Calculated properties

Within r2SCAN, filled skutterudite LaFe$_4$P$_{12}$ is found to have an unscreened plasma frequency of 1.63 eV, a √⟨v_F²⟩ of 1.71 ×10⁵ m/s and a product of resistivity and mean free path of 36.6 ×10⁻¹⁶ Ω m². Fe$_4$Co$_3$ in R$\bar{3}$m, #166 was studied in r2SCAN, where its bulk elastic modulus equals 196 GPa.